With r2SCAN with HSE06 band edges, we obtain for Cl on the O site (Cl<sub>O</sub>) in delafossite copper(I) aluminate [No. 166] (in the growth limit that most favours this defect) a defect formation energy with E<sub>F</sub> halfway between the VBM and CBM of 4.68 eV.

Calculations on Ir<sub>2</sub>CuInB [No. 123] with r2SCAN yield an average interband ε₂ between 800 and 2500 nm of 6.8.

Calculations on Li<sub>2</sub>BaTiSe<sub>4</sub> [No. 121] with r2SCAN+rVV10 yield a distance to the convex hull of 34 meV per atom, a cohesive energy of 4.26 eV per atom and a crystal density of 4.13 g/cm^3.

Calculations on Hf<sub>6</sub>IrAl<sub>2</sub> [No. 189] with r2SCAN yield a number of 5d electrons per hafnium atom in filled states of 3.0, a barycentre of the filled part of the Hf 5d band referenced to the Fermi energy of -1.76 eV, a number of 5d electrons per iridium atom in filled states of 7.9, a barycentre of the filled part of the Ir 5d band referenced to the Fermi energy of -3.52 eV, a number of 3p electrons per aluminum atom in filled states of 2.4 and a barycentre of the filled part of the Al 3p band referenced to the Fermi energy of -2.28 eV.

Calculations on SrLa<sub>2</sub>Ag [No. 99] with PBEsol yield a V/N of 32.7 Å³ per atom.

Calculations on sodium ozonide (NaO<sub>3</sub>) [No. 4] with HSE06 (remark: doubtful: it relaxed to a cell whose proportions differ from the given one's by over 8%) yield a density of electronic states g(E) within roughly 0.2 eV on either side of the Fermi level of 0.498 states/eV per atom.

Calculations on Mg<sub>12</sub>AgIn<sub>3</sub> [No. 123] with r2SCAN yield a theoretical energy gap of 0.00 eV.

Calculations on Al on the Si site (Al<sub>Si</sub>) in Ba<sub>3</sub>Ca<sub>2</sub>Si<sub>2</sub>N<sub>6</sub> [No. 15] (in the growth limit that most favours this defect) with r2SCAN with HSE06 band edges yield a formation energy at the VBM for charge state +2 of 0.98 eV, a formation energy at the VBM for charge state 0 of 1.01 eV and a formation energy at the VBM for charge state -1 of 1.65 eV.

With r2SCAN, we obtain for ErPdSi [Pmmn] an elastic constant C<sub>44</sub> of 51.3 GPa, an elastic constant C<sub>55</sub> of 73.4 GPa and an elastic constant C<sub>66</sub> of 54.2 GPa.

Calculations on the (010) surface of Sn4(C2O4)(PO4)2 [P21/c] with r2SCAN yield a surface ionisation energy of 6.27 eV.

With r2SCAN, we obtain for Ta<sub>2</sub>Pd<sub>8</sub>Al [No. 71] an optical reflectivity R at 450 nm of 57 %, an optical reflectivity R at 550 nm of 56 %, an optical reflectivity R at 633 nm of 56 % and an optical reflectivity R at 650 nm of 55 %.

Calculations on a Ge vacancy (V<sub>Ge</sub>) in MgGa<sub>2</sub>GeN<sub>4</sub> [No. 121] with r2SCAN with HSE06 band edges (remark: further charges may be stable) yield a (2-/3-) defect level above the top of the valence band of 3.35 eV and a (2-/3-) defect level below the bottom of the conduction band of 0.08 eV.

Calculations on KV<sub>2</sub>IO<sub>8</sub> [No. 12] with r2SCAN yield a number of 3p electrons per potassium atom in filled states of 6.0, an occupied K 3p band center relative to the valence band maximum of -11.76 eV, a number of 3d electrons per vanadium atom in filled states of 2.9, an occupied V 3d band center relative to the valence band maximum of -3.80 eV, a number of 5p electrons per iodine atom in filled states of 1.9 and an occupied I 5p band center relative to the valence band maximum of -7.06 eV.

Calculations on N on Cl's site in Sr2(CN2)Cl2 [C2/m] with r2SCAN with HSE06 band edges (remark: further charges may be stable) yield a (+/0) defect level above the top of the valence band of 0.99 eV, a (+/0) defect level below the bottom of the conduction band of 4.47 eV, a (0/-) defect level above the top of the valence band of 2.53 eV, a (0/-) defect level below the bottom of the conduction band of 2.94 eV, a (-/2-) defect level above the top of the valence band of 3.53 eV and a (-/2-) defect level below the bottom of the conduction band of 1.93 eV.

With r2SCAN, we obtain for dichromium carbide (Cr<sub>2</sub>C) [No. 162] a principal component of the electric field gradient at the chromium site of 3.63 ×10²¹ V/m², an asymmetry parameter η of the Cr EFG tensor of 0.63, a magnitude of C<sub>Q</sub>(Cr) of 13.2 MHz and a frequency of the uppermost Cr NQR line of 7.01 MHz.

Calculations on the (001) surface of Sc2Cr3Si4 [P41212] (ending in half a plane of Sc over Si) with r2SCAN yield an electron work function of 4.41 eV.